Computed values

At the DFT-r2SCAN level, CsCl-type TbAl shows a cell volume per atom of 23.4 Å³/atom.

According to r2SCAN+SOC, cubic K2LiAlF6 has a r2SCAN+SOC band gap of 8.88 eV.

According to DFT-HSE06, V5RhZn2 [P-4m2] (remark: doubtful: it includes the strain energy of another functional's geometry) has a formation enthalpy of -0.15 eV per atom.

At the r2SCAN+rVV10 level, As6 K1 Rb1 Si6 [Pm] shows a magnetic moment per atom of 0.00 μB per atom.

In experiments on BaMn0.5Ti0.5O3 (alloy, R-3m), the static permittivity is 45 (ceramic, at 5.75 GHz). At the r2SCAN+U and HSE06 level, Ba2 Mn1 O6 Ti1 [R-3m] shows a static εr of 33.1.

According to rVV10, Ga4Te5Se [Cm] has a highest zone-center phonon frequency of the computed cell of 227.4 cm⁻¹.

According to r2SCAN+SOC, holes in Sr2Pd3O8 [R-3m] (remark: The undoped crystal's own electrons and holes change the coefficient by 10 μV/K or more up to 10¹⁸ per cm³ at 600 K and up to 10¹⁹ at 900 K, and the second set's often at heavier doping and lower temperature too. Those values, of which some even have their sign reversed, hang on the gap, and on giving electrons and holes the same relaxation time. r2SCAN usually makes a gap too narrow. HSE06 gives these bands a gap of 2.35 eV) has a Seebeck coefficient at 600 K and a carrier concentration of 1e+18 cm⁻³ of 588 uV/K, a Seebeck coefficient at 600 K and a carrier concentration of 1e+19 cm⁻³ of 513 uV/K, a Seebeck coefficient at 600 K and a carrier concentration of 1e+20 cm⁻³ of 317 uV/K and a Seebeck coefficient at 600 K and a carrier concentration of 1e+21 cm⁻³ of 132 uV/K.

According to DFT-r2SCAN, Ba1 Ga4 Pd2 Rh1 [R-3m] has a B0 of 83 GPa.

According to Boltzmann equation in PET-MAD, on a structure that the potential relaxed and DFT didn't, BaMgPt2O6 [P-31m] (temperature: 300) has a MLIP-BTE fraction of phonon thermal conductivity arising from intermode tunneling at 300 K of 2.99 %, a relative weight of the four-phonon channel in the scattering of phonons that carry heat, from MLIP-based Boltzmann transport at 300 K of 5.4 %, a phonon mean-free-path at a normalised accumulated thermal conductivity of 0.5 at 300 K (Peierls–Boltzmann equation, ML interatomic potential) of 18.1 nm, a lattice contribution to the a-axis thermal conductivity at 300 K (MLFF + BTE) of 9.27 W m⁻¹ K⁻¹, a κ_lat along the b axis at 300 K from the phonon Boltzmann equation with a machine-learned potential of 9.27 W m⁻¹ K⁻¹ and a c-axis lattice thermal conductivity at 300 K from the Boltzmann transport equation with a machine-learned potential of 1.70 W m⁻¹ K⁻¹.

At the r2SCAN+rVV10 level, Cs2 Pb1 Se4 Zn2 [C2/m] shows a mean Bader charge on cesium atoms of 0.78 e, a mean Bader charge on lead atoms of 0.96 e, a mean Bader charge on zinc atoms of 0.79 e and a mean Bader charge on selenium atoms of -1.02 e.

At the DFT-r2SCAN level, Cu3 Ni1 [I4/mmm] shows a TCR at 300 K of 0.37 % per K, a volume resistivity at 77 K of 0.30 μΩ cm, a 8 nm wire resistivity at 300 K along the best of three axes of 12 μΩ cm, a current-weighted average electron MFP ⟨ℓ⟩ at 300 K of 36 nm, a Drude scattering time τ at 300 K of 54 fs and a κe (Wiedemann–Franz, 300 K) of 310 W m⁻¹ K⁻¹.

At the DFT-r2SCAN level, the (112) surface of Ni3Sn4 [C2/m] (no spin) shows an electron work function of 4.43 eV.